Calculated properties

* PtGeO3 (Pm): r2SCAN net magnetic moment 0.00 μB/atom
* Fe2As (iron arsenide) (P4/nmm, tetragonal): PBE+D3 (remark: in its own antiferromagnetic order) net magnetic moment 0.00 μB/atom
* Y2NbRuSi2 (yttrium niobium ruthenium silicide) (P-4m2, tetragonal): r2SCAN net magnetic moment 0.00 μB/atom
* 3R-CuAlO2: PBEsol net magnetic moment 0.00 μB/atom
* Cu1 O4 S1 (P21/m, monoclinic): r2SCAN+U+rVV10 net magnetic moment 0.00 μB/atom
* DyIrSi (dysprosium iridium silicide) (Pnma, orthorhombic): r2SCAN (remark: 4f moments left out) net magnetic moment 0.00 μB/atom
* GaAt3 (C2/m): r2SCAN+rVV10 net magnetic moment 0.00 μB/atom
* TiIrF5 (titanium iridium fluoride) (P4/mmm, tetragonal): r2SCAN+U net magnetic moment 0.00 μB/atom
* SrHg7Zn24Se32 (strontium mercury zinc selenide) (Cm, monoclinic): HSEsol net magnetic moment 0.00 μB/atom
* intermetallic Mn2Co (I4/mmm, tetragonal): r2SCAN net magnetic moment 0.00 μB/atom
* Cd1 Hg1 N8 Ti9 Zn2 (P3m1, trigonal): r2SCAN net magnetic moment 0.00 μB/atom
* YAg3PdO4 (yttrium silver palladium oxide) (Cmce, orthorhombic): r2SCAN net magnetic moment 0.00 μB/atom
* CuMn2InS4 (copper manganese indium sulfide) (I-42m, tetragonal), keeping the CuMn2InSe4 lattice: r2SCANh net magnetic moment 0.00 μB/atom
* orthorhombic perovskite LaMnO3: r2SCAN net magnetic moment 0.80 μB/atom
* μ-Fe7Mo6: LDA net magnetic moment 0.27 μB/atom
* AgNiI4 (silver nickel iodide) (C2, monoclinic), under +4.5% shear between [010] and [100]: r2SCAN net magnetic moment 0.00 μB/atom
* Cu2SnBr6 (R-3): HSE06 net magnetic moment 0.00 μB/atom
* Sr2NiN2 (strontium nickel nitride) (I4/mmm, tetragonal): r2SCAN (remark: the magnetic order is undecided) net magnetic moment 0.00 μB/atom
* Au6 Pd4 Po4 Te7 (C2/m, monoclinic): r2SCAN+rVV10 net magnetic moment 0.00 μB/atom
* VInO2 (vanadium indium oxide) (R-3m, rhombohedral): vdW-DF-C09 net magnetic moment 0.40 μB/atom
* Br6 Ge1 Mn2 (C2/m, monoclinic), nanosheet, 1 monolayer: rMS-RPBEl net magnetic moment 1.11 μB/atom
* Ni3 O6 Te1 (R3, rhombohedral): r2SCAN (remark: the magnetic order is undecided) net magnetic moment 0.00 μB/atom
* intermetallic La4Co (I41/amd, tetragonal): r2SCAN+rVV10 net magnetic moment 0.00 μB/atom
* CuCoGaO4 (copper cobalt gallium oxide) (Imma, orthorhombic): r2SCAN+U net magnetic moment 0.00 μB/atom